compound & symmetry & functional & remark & result \\
\hline
rhombohedral Ag$_{2}$BrCl & R$\bar{3}$m & PBE & - & conventional cell volume (hexagonal axes) 281.3 Å³; number of atoms in the cell 12 \\
orthorhombic KRbS & Pnma & r2SCAN & - & conventional cell volume (Z = 4) 390.0 Å³ \\
MnBr2 & P-3m1 & revPBE & it relaxed far from the starting structure & cell volume V (Z = 1) 116.0 Å³; volume per atom 38.68 Å³ \\
orthorhombic Al$_{4}$SSe$_{4}$Te & Pmm2 & PBEsol & - & conventional cell volume 547.0 Å³; number of formula units Z 2 \\
Sb2S3 & C2/m & PET-OMat-S+D3(BJ) (machine-learned potential) & - & volume of the conventional unit cell (20 atoms) 478.0 Å³ \\
hexagonal Ge$_{4}$Ni$_{6}$Y & P$\bar{6}$m2 & r2SCAN & - & cell volume 147.9 Å³; number of formula units Z 1 \\
cubic O$_{4}$SiTi & F$\bar{4}$3m & PW91 & - & cell volume V 504.8 Å³; number of atoms in the cell 24 \\
rhombohedral double perovskite La$_{2}$MnNiO$_{6}$ & - & HSE06 & - & unit cell volume (hexagonal axes) 345.6 Å³; number of atoms in the cell 30 \\
monoclinic BS & C2/m & optB86b-vdW & - & volume of the unit cell (Z = 8) 226.2 Å³ \\
hexagonal Mo$_{5}$S$_{12}$ & P622 & rev-vdW-DF2 & - & unit cell volume (Z = 1) 527.7 Å³ \\
Ce2CuS4 & I4/mmm & SevenNet-0 (machine-learned potential) & - & conventional cell volume 299.0 Å³; number of formula units Z 2 \\
trigonal Hf$_{3}$Se$_{2}$Te$_{4}$ & P$\bar{3}$m1 & LDA & - & cell volume 234.5 Å³; number of formula units Z 1 \\